DFT results

| Compound | Space group | Case | Functional | Remark | Energy per atom referenced to the Cmcm structure [meV atom⁻¹] |
|---|---|---|---|---|---|
| VC | P63/mmc | started as NiAs type | RPA@r2SCAN | doubtful: it includes the strain energy of another functional's geometry | -279.0 |